First-principles data

r2SCAN with spin-orbit coupling predicts that rhombohedral Cs₂K₄HgS₃ (cesium potassium mercury sulfide) (R3m, No. 160) has a CB-edge spin splitting Δc from r2SCAN of 333 meV, a r2SCAN spin splitting at the valence band maximum of 24 meV and a valence-band-edge valley splitting calculated with r²SCAN of 24 meV.